Calculated properties

SrReGe [P4/nmm]
functional: GAM
cell volume: 148.7 Å³
number of formula units Z: 2

Ge3N4 [I-43d, no. 220]
functional: PET-OMAD-S+D3(BJ) (machine-learned potential)
cell volume: 310.9 Å³
number of atoms in the cell: 28
volume per atom: 11.10 Å³

GaSb
functional: DFT (LDA)
cell volume: 225.2 Å³
number of atoms in the cell: 8
volume per atom: 28.14 Å³

CaMgSrTe3 [C2/c, no. 15]
functional: DFT-HSE06
cell volume (24 atoms): 768.9 Å³

Br2Cl4Rb2Re [I4/mmm, no. 139]
functional: r²SCAN+rVV10
cell volume (18 atoms): 511.7 Å³
volume per atom: 28.43 Å³

CoF3 [C2/c]
functional: r²SCAN+U
cell volume: 192.0 Å³
number of formula units Z: 4

Na4HgSb2 [R-3m]
functional: PET-OMAD-S+D3(BJ) (machine-learned potential)
cell volume (hexagonal axes): 644.1 Å³
number of formula units Z: 3

AlIn2N5Y2 [Imm2, no. 44]
functional: SevenNet-l3i5 (machine-learned potential)
cell volume: 259.8 Å³
number of formula units Z: 2

AuPd3Sn2 [P-3m1, no. 164]
functional: DFT-HSE06
cell volume (Z = 1): 103.3 Å³

AsPO4 [Cmcm]
functional: DFT-HSE06
cell volume (Z = 4): 326.1 Å³

Cs4GeS6Si [Cm, no. 8]
functional: DFT-r2SCAN
cell volume: 822.1 Å³
number of atoms in the cell: 24

Co4Ni3Ag [P2/m]
functional: DFT-PBEsol
cell volume (8 atoms): 89.66 Å³

Pd2Ti4Zn5 [P2/m, no. 10]
functional: DFT-r2SCAN
cell volume: 169.5 Å³
number of formula units Z: 1

AlO4ScZn [P2/m, no. 10]
functional: DFT-r2SCAN
cell volume (Z = 2): 151.5 Å³
volume per atom: 10.82 Å³

Cu6O8Si [F-43m, no. 216]
functional: optB86b-vdW+U
cell volume (60 atoms): 849.6 Å³

B2O3-I
functional: r²SCAN+rVV10
cell volume (15 atoms): 133.0 Å³

BrCdI [P3m1, no. 156]
functional: PBE+D3
cell volume (Z = 1): 98.82 Å³

HSSc [P4_2mc, no. 105]
functional: DFT-r2SCAN
cell volume: 149.6 Å³
number of formula units Z: 4

Mg5Pd4Pt [P4/mmm]
functional: mBEEF
cell volume: 153.7 Å³
number of atoms in the cell: 10

AgSb2Ti6 [P-62m, no. 189]
functional: rMS-RPBEl
cell volume (Z = 1): 166.4 Å³
volume per atom: 18.49 Å³

La2Ga6Al [Amm2]
functional: DFT-r2SCAN
cell volume (18 atoms): 414.4 Å³
volume per atom: 23.02 Å³

H2IRb [Pmmn, no. 59]
functional: SevenNet-0+D3(BJ) (machine-learned potential)
remark: doubtful: it relaxed to a cell whose proportions differ from the given one's by over 8%
cell volume (8 atoms): 208.2 Å³

Ti2Nb2RuAl7 [Imm2]
functional: PET-OMat-S (machine-learned potential)
cell volume: 380.0 Å³
number of formula units Z: 2

CuNiZr [Cmcm, no. 63]
functional: DFT-r2SCAN
cell volume: 176.8 Å³
number of formula units Z: 4
volume per atom: 14.73 Å³